Computed values

Within a dielectric-dependent hybrid + spin-orbit coupling, K$_{0.5}$Ag$_{0.5}$NbO$_{3}$/KNbO$_{3}$ on SrTiO$_{3}$(001) is found to have a valence band discontinuity ΔE$_{v}$ (positive if higher in the first layer) of 0.515 eV, a theoretical energy gap of the first layer of 2.59 eV and a theoretical energy gap of the second layer of 2.98 eV.

Within HSE06 + spin-orbit coupling, Cd$_{0.25}$Mg$_{0.75}$Se/InP on InP(110) is found to have a valence band discontinuity ΔE$_{v}$ (positive if higher in the first layer) of -1.054 eV, a theoretical energy gap of the first layer of 2.863 eV and a theoretical energy gap of the second layer of 1.384 eV.

Hg0.5Zn0.5Se/AlAs0.8125P0.1875 on In0.25Ga0.75As(110) was studied in HSE06 + spin-orbit coupling, where its valence band discontinuity ΔE$_{v}$ (positive if higher in the first layer) equals 0.0367 eV, its theoretical energy gap of the first layer equals 0.827 eV and its theoretical energy gap of the second layer equals 1.89 eV.

Within a dielectric-dependent hybrid + spin-orbit coupling, AgNbO$_{3}$/BiScO$_{3}$ on BiScO$_{3}$(001) is found to have a valence band discontinuity ΔE$_{v}$ (positive if higher in the first layer) of 0.147 eV, a theoretical energy gap of the first layer of 2.216 eV and a theoretical energy gap of the second layer of 3.488 eV.